Simulation summary

Crystal & Space group & Method & Result \\
\hline
ZnGaCrO4 & Imma & r2SCAN+U & electron DOS effective mass 0.34 m₀; electron effective density of states (Nc) at room temperature 5e+18 cm⁻³; energy difference from the first conduction band to the next with the same spin 0.87 eV; m$_h$* 6.6 m₀; effective hole mass for density of states calculations 12 m₀; effective density of states for holes at room temperature 9.8e+20 cm⁻³ \\
W3Ta & Ama2 & TPSS & computed electronic band gap 0.0 eV \\